Crystal & Space group & Theory & Result \\
\hline
AsHgP & No. 160 & GGA-PBEsol & unit cell volume (hexagonal axes, 9 atoms) 214.7 Å³ \\
CsP4RbV2 & No. 216 & HSE06 & volume of the unit cell 1018 Å³; number of formula units Z 4 \\
Mn7O12Si & No. 137 & HSE06 & unit cell volume (40 atoms) 414.8 Å³ \\
Ag2S3SeSiSr & No. 1 & r²SCAN & unit cell volume 182.3 Å³; number of atoms in the cell 8 \\
K2O2Pb & No. 2 & r²SCAN & unit cell volume 450.0 Å³; number of atoms in the cell 20 \\
PrSmThAl4 & Imm2 & r²SCAN & conventional cell volume 362.9 Å³; number of formula units Z 2; volume per atom 25.92 Å³ \\
Nd3Ru4Os2P6 & I4/mmm & r²SCAN & cell volume V 505.5 Å³; number of atoms in the cell 30 \\
ordered Hf0.5Zr0.5SnTe4 & No. 119 & HSE06 & cell volume V (24 atoms) 831.8 Å³; volume per atom 34.66 Å³ \\
Br5LiScTl & No. 15 & r2SCAN+rVV10 & cell volume (32 atoms) 969.3 Å³ \\
Zn2PI & I-42d & r²SCAN & unit cell volume 411.2 Å³; number of formula units Z 4; volume per atom 25.70 Å³ \\
AlCuGa & No. 216 & r²SCAN & cell volume V (12 atoms) 187.0 Å³ \\
MgSSeZn & No. 1 & LDA & unit cell volume 170.4 Å³; number of formula units Z 2; volume per atom 21.31 Å³ \\
GaLaSe2 & No. 26 & LDA & cell volume (8 atoms) 187.2 Å³; volume per atom 23.39 Å³ \\
Co2Ge2PdRu & No. 187 & GGA-PBE & unit cell volume 81.16 Å³; number of formula units Z 1; volume per atom 13.53 Å³ \\
Ni3Te5 & No. 12 & r2SCAN+rVV10 & unit cell volume 686.4 Å³; number of atoms in the cell 32 \\
HfNb8Ti & No. 65 & HSE03 & cell volume 364.7 Å³; number of formula units Z 2 \\
In3GaNAs3 & Cm & PET-OMAD-S (machine-learned potential) & unit cell volume (16 atoms) 371.1 Å³ \\
LaCuBiSb & P4/nmm & r²SCAN & volume of the unit cell 207.9 Å³; number of atoms in the cell 8 \\
Hg4MgSe6Zn & No. 8 & r²SCAN & volume of the conventional unit cell 666.2 Å³; number of formula units Z 2; volume per atom 27.76 Å³ \\
Al3Cu3MoNb & No. 99 & r²SCAN & unit cell volume (8 atoms) 113.8 Å³ \\
InMg2O6Sb & No. 146 & SevenNet-0+D3(BJ) (machine-learned potential) & unit cell volume (hexagonal axes, 30 atoms) 342.1 Å³; volume per atom 11.40 Å³ \\
BaCu2Ti4 & No. 65 & r²SCAN & unit-cell volume 3403 Å³; number of formula units Z 22 \\
CNSc4 & No. 10 & HSE06 & unit cell volume 100.9 Å³; number of atoms in the cell 6; volume per atom 16.82 Å³ \\
Mg5N8Tc2 & No. 1 & r²SCAN & conventional cell volume 204.0 Å³; number of atoms in the cell 15; volume per atom 13.60 Å³ \\